{"formula": "Be9 Br2 Se2 Te6", "sg": "Pmm2", "xc": "r2SCAN+rVV10", "unit-cell volume (19 atoms) [Å³]": 410.2}
{"formula": "Al2 Mo1 O6", "sg": "P42/mnm", "xc": "r2SCAN meta-GGA", "unit-cell volume [Å³]": 172.5, "number of formula units Z": 2, "volume per atom [Å³]": 9.584}
{"formula": "Al2 Ir1 Pt1", "sg": "Fm-3m", "xc": "r2SCAN meta-GGA", "unit-cell volume [Å³]": 223.3, "number of atoms in the cell": 16}
{"formula": "HgB2C8As8", "sg": "P-3m1", "xc": "rev-vdW-DF2", "unit-cell volume [Å³]": 493.2, "number of atoms in the cell": 19}
{"formula": "TeSeO3", "sg": "Pnma", "xc": "r2SCAN meta-GGA", "unit-cell volume (20 atoms) [Å³]": 300.4}
{"formula": "ReB2-type RuB2", "xc": "HSEsol", "unit-cell volume (Z = 2) [Å³]": 51.76, "volume per atom [Å³]": 8.627}
{"formula": "Au2 In1 Pt1", "sg": "I4/mmm", "xc": "GGA-PBEsol", "unit-cell volume (Z = 2) [Å³]": 137.8}
{"formula": "Sc2HfInB4", "sg": "P-6m2", "xc": "r2SCAN meta-GGA", "unit-cell volume [Å³]": 104.9, "number of atoms in the cell": 8}
{"formula": "Ti2SiGe", "sg": "Pmmm", "xc": "vdW-DF-cx", "unit-cell volume [Å³]": 60.08, "number of atoms in the cell": 4, "volume per atom [Å³]": 15.02}
{"formula": "Al1 Ga1 Li2 S5 Zn1", "sg": "C2", "xc": "r2SCAN+rVV10", "unit-cell volume [Å³]": 781.2, "number of atoms in the cell": 40}
{"formula": "Ag2 Au1 Sb1", "sg": "P3m1", "xc": "PET-OMat-S (machine-learned potential)", "unit-cell volume (Z = 1) [Å³]": 81.38, "volume per atom [Å³]": 20.34}
{"formula": "SrAgSi2", "sg": "Cmcm", "xc": "r2SCAN meta-GGA", "unit-cell volume (16 atoms) [Å³]": 339.4}
{"formula": "As2 Pd2 Sr1", "sg": "I4/mmm", "xc": "r2SCAN meta-GGA", "unit-cell volume (Z = 2) [Å³]": 199.4}
{"formula": "Au5 Lu1 Y2", "sg": "Amm2", "xc": "HSE06 hybrid DFT", "unit-cell volume (16 atoms) [Å³]": 350.7}
{"formula": "La1 Si2", "sg": "P6/mmm", "xc": "r2SCAN meta-GGA", "unit-cell volume (3 atoms) [Å³]": 65.10}
{"formula": "B2 Co5 Si1", "sg": "I4/mcm", "xc": "r2SCAN meta-GGA", "unit-cell volume [Å³]": 295.7, "number of formula units Z": 4}
{"formula": "Cu2PbO2", "sg": "C2/c", "xc": "revPBE", "unit-cell volume (20 atoms) [Å³]": 327.2}
{"formula": "CuAu-I ordered InGaAs2", "sg": "P-4m2", "xc": "PET-MAD-S 1.6+D3(BJ) (machine-learned potential)", "unit-cell volume [Å³]": 100.7, "number of formula units Z": 1}
{"formula": "MgZn4O5", "sg": "I-4m2", "xc": "r2SCAN+rVV10", "unit-cell volume [Å³]": 234.0, "number of atoms in the cell": 20, "volume per atom [Å³]": 11.70}
{"formula": "TaV3C", "sg": "Pnma", "xc": "r2SCAN meta-GGA", "unit-cell volume [Å³]": 242.2, "number of formula units Z": 4}
{"formula": "Hf1 Ir2 Sc1", "sg": "P42/mmc", "xc": "CHGNet 0.3.0 (machine-learned potential)", "unit-cell volume (16 atoms) [Å³]": 278.0, "volume per atom [Å³]": 17.37}
{"formula": "WC-type MoN", "sg": "P-6m2", "xc": "PET-MAD-S 1.6 (machine-learned potential)", "unit-cell volume (2 atoms) [Å³]": 20.20}
{"formula": "Sn2 Te3 Zn1", "sg": "P-3m1", "xc": "PET-OMAD-S (machine-learned potential)", "unit-cell volume (6 atoms) [Å³]": 167.1, "volume per atom [Å³]": 27.86}
{"formula": "Cl6 K2 Mo1", "sg": "Fm-3m", "xc": "MACE-MPA-0 (machine-learned potential)", "unit-cell volume (Z = 4) [Å³]": 1051}